We ran DFT-PBEsol on TaNbAu₈ (No. 65) and found that its lowest ω_opt(Γ) (< 0 if imaginary) is 52.48 cm-1. When 2H-NbSe2 (P63/mmc) is calculated with DFT (LDA), the lowest ω_opt(Γ) (< 0 if imaginary) is 13.67 cm-1. We ran DFT-PBEsol on CoAl7 (Fm-3m) and found that its lowest ω_opt(Γ) (< 0 if imaginary) is 87.31 cm-1. When TiSeTe (No. 164) is calculated with r2SCAN+rVV10, the lowest ω_opt(Γ) (< 0 if imaginary) is 27.04 cm-1.